Calculated properties

orthorhombic ScPd2Si2 [Cmc21] / r²SCAN / Sc 3d partial density of states at the Fermi level per eV per Sc atom: 0.84 / Pd 4d partial density of states at the Fermi level per eV per Pd atom: 0.28 / Si 3p partial density of states at the Fermi level per eV per Si atom: 0.35
trigonal Pt2Al3 [P-3m1] / PBEsol with spin–orbit coupling / highest phonon energy ħω_max: 50 meV
4H-Cu [P63/mmc] / r²SCAN / plasma energy ħω_p: 8.9 eV / Fermi velocity v_F (rms): 1.08 ×10⁶ m/s / logarithmic average phonon frequency ω_log: 18 meV / Allen–Dynes root-mean-square phonon frequency ω_2: 20 meV / Eliashberg function moment 2∫ω α²F(ω) dω: 58 meV² / λ-weighted median phonon energy: 19 meV [experiment: Cu (phase not stated): plasma energy 8.8 eV (Drude plasma energy)]
famatinite (Cu3SbS4) / PBEsol with spin–orbit coupling / electron-phonon resistivity at 300 K: 82.0 μΩ·cm
hexagonal Pr3NbO4I6 [P63/m] / DD-RSH-CAM (remark: 4f levels left out) / calculated E_g (DD-RSH-CAM): 2.77 eV
rhombohedral ScAlF6 [R-3] / r²SCAN / nearest-neighbour bond length d(Al–F): 1.80 angstrom / nearest-neighbour bond length d(Sc–F): 2.01 angstrom
YMoN3 [C2/c] / r²SCAN / lattice contribution to the thermal conductivity at 300 K, maximized over direction (Boltzmann equation, r2SCAN functional): 8.63 W m⁻¹ K⁻¹
monoclinic C15H9F3O2 [P21] / r²SCAN+rVV10 / CBM effective mass: 43.00 mₑ
cubic Ti3W [Fm-3m] / r²SCAN / atomic volume: 16.5 Å³ per atom
triclinic CuC2NH2Br [P-1], atomically thin sheet, layer count 2 / HSE06+D3 / cleavage energy E_cl: 0.26 J/m2
monoclinic K2LiCuCl6 [P21/c] / r²SCAN+rVV10 / valence-band separation E_v1 − E_v2: 0.02 eV
orthorhombic Cs5U2S4ICl8 [Immm] / r²SCAN+rVV10 / Cs 5p orbital occupancy per atom: 6.0 / centroid of the occupied Cs 5p PDOS (E_VBM = 0): -8.01 eV / U 6d orbital occupancy per atom: 2.3 / U 5f orbital occupancy per atom: 2.9 / centroid of the occupied U 5f PDOS (E_VBM = 0): -0.79 eV / S 3p orbital occupancy per atom: 4.2
cubic ZrW2 [Fd-3m] / r²SCAN / Zr 4d partial density of states at the Fermi level per eV per Zr atom: 0.32 / W 5d partial density of states at the Fermi level per eV per W atom: 0.34
rhombohedral KBiHf2O6 [R3] / MACE-MPA-0 (machine-learned potential) / lowest Γ-point phonon frequency excluding acoustic modes (imaginary reported as negative): 66.81 cm^-1
trigonal AgSbTeO6 [P-31c] / r²SCAN / calculated minimum vertical gap between the valence and conduction bands: 0.70 eV / bandgap calculated with spin–orbit coupling (SOC): 0.66 eV
Cs3Rb2KAs2 [P3m1] / HSE / calculated minimum vertical gap between the valence and conduction bands: 0.74 eV / bandgap calculated with spin–orbit coupling (SOC): 0.47 eV
orthorhombic silica [Cmce] / r²SCAN / principal EFG component V_zz at the Si site: -0.47 ×10²¹ V/m² / quadrupole asymmetry parameter for silicon: 0.91
TiZr on amorphous HfO2 / r²SCAN (remark: a learned potential made the glass; this method failed a lab check: effective work function on HfO₂) / effective work function: 3.57 eV
Pd3PtO2Cl4 [C2/m] / r²SCAN / m_h* (harmonic average over directions): 1.696 mₑ / alloy formation enthalpy from the I41/amd parent compounds Pd2OCl2 and Pt2OCl2: -2.411 meV/atom
monoclinic bismuth nickel manganese oxide [C2/c] / Boltzmann equation in r²SCAN+U (remark: without scattering by spins) / κ_L,max/κ_L,min at 300 K from the r²SCAN+U phonon BTE: 1.08 / lowest directional κ_L at 300 K (r2SCAN+U, phonon BTE): 2.45 W m⁻¹ K⁻¹ / average lattice thermal conductivity at 300 K from the Boltzmann transport equation with r2SCAN+U: 2.52 W m⁻¹ K⁻¹ / orientationally averaged lattice contribution to the thermal conductivity for a crystallite size of 50 nm at 300 K (DFT+U, r2SCAN functional): 1.7 W m⁻¹ K⁻¹
cubic Y7Pd8AuBi8 [F-43m] / r²SCAN / atomic volume: 24.8 Å³ per atom
hexagonal Y2MgO4 [P63/mmc] / r²SCAN / calculated density: 4.84 g cm⁻³ / E_compound − E_competing phases: 103 meV/atom / crystal binding energy relative to isolated atoms: 6.56 eV/atom
monoclinic Ca4CuAu [C2/c] / r²SCAN / ΔH_f: -0.29 eV/atom
Tm2Ti2O7 [Fd-3m], O vacancy, site 48f at 0.42 0.12 0.12 / r²SCAN with HSE06 band edges (remark: further charges may be stable; 4f levels left out) / trap level E_t − E_v (+2/0): 3.57 eV / trap depth E_c − E_t (+2/0): 0.84 eV
monoclinic CaY2Te4 [P2/m] / r²SCAN+rVV10 / calculated E_g^dir (with SOC): 0.59 eV
trigonal In2Ga2S3Te [P3m1] / DFT-LDA / incompressibility: 33 GPa
orthorhombic Li2SrSbH [Cmcm] / r²SCAN / atomic volume: 20.1 Å³ per atom
cubic TaCoRuGa [F-43m] / r²SCAN / average Bader volume per Ta atom: 13.1 Å³ / average Bader volume per Co atom: 12.5 Å³ / average Bader volume per Ru atom: 17.7 Å³ / average Bader volume per Ga atom: 12.3 Å³
monoclinic CsHgVCl6 [C2] / r²SCAN+U+rVV10 shifted to the HSE06 gap / photon energy at which the direct absorption coefficient reaches 1 μm⁻¹: 3.09 eV / calculated offset of the absorption onset above the band gap: 0.12 eV / photon energy at which the direct absorption coefficient reaches 10 μm⁻¹: 4.19 eV / α_direct at λ = 589 nm: 0.00 per μm / ideal solar cell efficiency for a 0.5 μm thick absorber with direct absorption only: 1.8 %
hexagonal La2YScO6 [P-6m2] / GGA-PBEsol / C12: 95.71 GPa / C13: 52.32 GPa / C33: 334.0 GPa / C44: 26.56 GPa / Poisson's ratio from the Hill-averaged bulk and shear moduli: 0.349 / polycrystalline longitudinal sound velocity: 6.046 km s⁻¹
alpha-BaZn2As2 [Pnma] / r²SCAN / directionally averaged high-frequency permittivity: 12.49
Sr11Ir4O24 [I41/a], at 300 K / r²SCAN / κ_ph ∥ a: 1.1 W m⁻¹ K⁻¹ / lattice thermal conductivity along the b axis: 1.1 W m⁻¹ K⁻¹ / lattice thermal conductivity along the c axis: 0.98 W m⁻¹ K⁻¹